First-principles data

C24H26N4Ni2O16 (P-1)
functional: r²SCAN+rVV10
mean Bader charge on nitrogen atoms: -1.02 e
mean Bader charge on hydrogen atoms: 0.36 e
mean Bader charge on nickel atoms: 1.33 e
mean Bader charge on carbon atoms: 0.46 e
mean Bader charge on oxygen atoms: -1.17 e

orthorhombic Ru3Sn6Sr (Cmcm, orthorhombic)
functional: r²SCAN
mean Bader charge on strontium atoms: 1.41 e
mean Bader charge on ruthenium atoms: -0.73 e
mean Bader charge on tin atoms: 0.13 e

monoclinic Pb3S6U (P21/c, monoclinic)
functional: r²SCAN+rVV10
mean Bader charge on lead atoms: 1.14 e
mean Bader charge on uranium atoms: 2.17 e
mean Bader charge on sulfur atoms: -0.93 e

orthorhombic AgIn3La2Pd2Y (Amm2, orthorhombic)
functional: r²SCAN
mean Bader charge on lanthanum atoms: 1.43 e
mean Bader charge on yttrium atoms: 1.67 e
mean Bader charge on palladium atoms: -1.37 e
mean Bader charge on silver atoms: -0.83 e
mean Bader charge on indium atoms: -0.32 e

triclinic Ni7Pt2Rh (P-1, triclinic)
functional: r²SCAN
mean Bader charge on nickel atoms: 0.19 e
mean Bader charge on rhodium atoms: -0.13 e
mean Bader charge on platinum atoms: -0.60 e

monoclinic Ba4Br4Si (C2/m, monoclinic)
functional: r²SCAN+rVV10
mean Bader charge on barium atoms: 1.36 e
mean Bader charge on silicon atoms: -2.14 e
mean Bader charge on bromine atoms: -0.83 e

La2AgGa4Al3 (P-4m2)
functional: r²SCAN
mean Bader charge on lanthanum atoms: 1.43 e
mean Bader charge on silver atoms: -0.63 e
mean Bader charge on gallium atoms: -1.33 e
mean Bader charge on aluminum atoms: 1.02 e

monoclinic Ge4Ru2Sm3 (C2/m, monoclinic)
functional: r²SCAN
mean Bader charge on samarium atoms: 1.50 e
mean Bader charge on ruthenium atoms: -0.80 e
mean Bader charge on germanium atoms: -0.73 e

orthorhombic In2Pd2Y3 (Cmmm, orthorhombic)
functional: r²SCAN
mean Bader charge on yttrium atoms: 1.60 e
mean Bader charge on palladium atoms: -1.26 e
mean Bader charge on indium atoms: -1.13 e

CaMg6Zr (P-6m2)
functional: r²SCAN
mean Bader charge on calcium atoms: 1.16 e
mean Bader charge on magnesium atoms: 0.52 e
mean Bader charge on zirconium atoms: -4.25 e

trigonal CrLaO6Ta (P-31c, trigonal)
functional: r²SCAN+U
mean Bader charge on lanthanum atoms: 2.31 e
mean Bader charge on chromium atoms: 2.10 e
mean Bader charge on tantalum atoms: 3.00 e
mean Bader charge on oxygen atoms: -1.23 e

monoclinic CuRuY4 (C2/c, monoclinic)
functional: r²SCAN
mean Bader charge on yttrium atoms: 1.18 e
mean Bader charge on ruthenium atoms: -2.44 e
mean Bader charge on copper atoms: -2.28 e

BeAlSiO4(OH) (P21/c)
functional: r²SCAN
mean Bader charge on beryllium atoms: 1.76 e
mean Bader charge on aluminum atoms: 2.61 e
mean Bader charge on hydrogen atoms: 0.60 e
mean Bader charge on silicon atoms: 3.33 e
mean Bader charge on oxygen atoms: -1.66 e

orthorhombic AuNTi2 (Cmcm, orthorhombic)
functional: r²SCAN
mean Bader charge on titanium atoms: 1.54 e
mean Bader charge on gold atoms: -1.14 e
mean Bader charge on nitrogen atoms: -1.93 e

monoclinic Br3H3PbS (Cm, monoclinic)
functional: r²SCAN+rVV10
mean Bader charge on lead atoms: 1.21 e
mean Bader charge on hydrogen atoms: 0.15 e
mean Bader charge on sulfur atoms: 0.20 e
mean Bader charge on bromine atoms: -0.62 e

hexagonal Al3Ge2PdZr3 (P-62m, hexagonal)
functional: r²SCAN
mean Bader charge on zirconium atoms: 1.37 e
mean Bader charge on palladium atoms: -3.20 e
mean Bader charge on aluminum atoms: 1.23 e
mean Bader charge on germanium atoms: -2.30 e

Y2Pt4Ga3Sn (P-4m2)
functional: r²SCAN
mean Bader charge on yttrium atoms: 1.85 e
mean Bader charge on platinum atoms: -1.34 e
mean Bader charge on gallium atoms: 0.40 e
mean Bader charge on tin atoms: 0.48 e

Ca3Pd6Bi5 (Immm)
functional: r²SCAN
mean Bader charge on calcium atoms: 1.41 e
mean Bader charge on palladium atoms: -0.57 e
mean Bader charge on bismuth atoms: -0.16 e

cubic CuMnRhSn (F-43m, cubic)
functional: r²SCAN
mean Bader charge on manganese atoms: 0.77 e
mean Bader charge on rhodium atoms: -1.01 e
mean Bader charge on copper atoms: -0.13 e
mean Bader charge on tin atoms: 0.36 e

orthorhombic AuCdCsTe2 (Cmme, orthorhombic)
functional: r²SCAN+rVV10
mean Bader charge on cesium atoms: 0.80 e
mean Bader charge on cadmium atoms: 0.59 e
mean Bader charge on gold atoms: -0.27 e
mean Bader charge on tellurium atoms: -0.56 e

orthorhombic CuRaScSe3 (Cmcm, orthorhombic)
functional: r²SCAN+rVV10
mean Bader charge on radium atoms: 1.48 e
mean Bader charge on copper atoms: 0.33 e
mean Bader charge on scandium atoms: 1.80 e
mean Bader charge on selenium atoms: -1.20 e

Y4C2Se (R-3m)
functional: r²SCAN+rVV10
mean Bader charge on yttrium atoms: 1.54 e
mean Bader charge on carbon atoms: -2.36 e
mean Bader charge on selenium atoms: -1.44 e

triclinic C8H24N4O20P4 (P-1, triclinic)
functional: r²SCAN+rVV10
mean Bader charge on carbon atoms: 1.01 e
mean Bader charge on hydrogen atoms: 0.41 e
mean Bader charge on phosphorus atoms: 3.86 e
mean Bader charge on oxygen atoms: -1.43 e
mean Bader charge on nitrogen atoms: -1.16 e

tetragonal CoIn5Sr (P4/mmm, tetragonal)
functional: r²SCAN
mean Bader charge on strontium atoms: 1.21 e
mean Bader charge on cobalt atoms: -0.42 e
mean Bader charge on indium atoms: -0.16 e

orthorhombic Ag5Al2Au12 (Immm, orthorhombic)
functional: r²SCAN
mean Bader charge on silver atoms: 0.23 e
mean Bader charge on gold atoms: -0.42 e
mean Bader charge on aluminum atoms: 1.97 e

orthorhombic GeZn5 (Cmmm, orthorhombic)
functional: r²SCAN
mean Bader charge on zinc atoms: 0.08 e
mean Bader charge on germanium atoms: -0.42 e

hexagonal Nb3S6Y (P63/mcm, hexagonal)
functional: r²SCAN
mean Bader charge on yttrium atoms: 2.02 e
mean Bader charge on niobium atoms: 1.52 e
mean Bader charge on sulfur atoms: -1.10 e

orthorhombic IST (In3SbTe2) (Immm, orthorhombic)
functional: r²SCAN+rVV10
mean Bader charge on indium atoms: 0.64 e
mean Bader charge on antimony atoms: -0.53 e
mean Bader charge on tellurium atoms: -0.69 e

La2Mg16Ru (R3m)
functional: r²SCAN
mean Bader charge on lanthanum atoms: 1.11 e
mean Bader charge on ruthenium atoms: -3.46 e

monoclinic PaSr2Te6Tl3 (C2/m, monoclinic)
functional: r²SCAN+rVV10
mean Bader charge on thallium atoms: 0.49 e
mean Bader charge on strontium atoms: 1.47 e
mean Bader charge on protactinium atoms: 1.91 e
mean Bader charge on tellurium atoms: -1.05 e

tetragonal In8RuY2 (P4/mmm, tetragonal)
functional: r²SCAN
mean Bader charge on yttrium atoms: 1.47 e
mean Bader charge on ruthenium atoms: -0.91 e
mean Bader charge on indium atoms: -0.25 e

cubic AlFeHfPt (F-43m, cubic)
functional: r²SCAN
mean Bader charge on hafnium atoms: 1.64 e
mean Bader charge on iron atoms: -0.60 e
mean Bader charge on platinum atoms: -2.61 e
mean Bader charge on aluminum atoms: 1.57 e